With r2SCAN+rVV10, we obtain for K2Y2TeS6 (space group C2/m, #12) a field gradient Vzz (Te) of -5.31 ×10²¹ V/m² and a field gradient's asymmetry (Te) of 0.45.

With r2SCAN+rVV10, we obtain for LuBr2Cl (space group C2/m, #12) a nearest neighbours (Lu–Cl) of 2.59 Å and a nearest neighbours (Lu–Br) of 2.74 Å.

Calculations on Hf3RhIr2Al3 (space group P-62m, #189) with DFT (r2SCAN) (remark: metallic, and in good metals electrons carry most of the heat) yield a bulk over shear modulus of 3.04, a longitudinal sound speed of 4.61 km/s, a transverse sound speed of 2.21 km/s, a mean sound speed of 2.48 km/s, a Debye temperature of 288 K and a minimum lattice thermal conductivity of 0.76 W/(m K).

With DFT (r2SCAN), we obtain for Sr2Pd4GaGe3 (space group P-4m2, #115) an energy of formation of -0.73 eV/atom.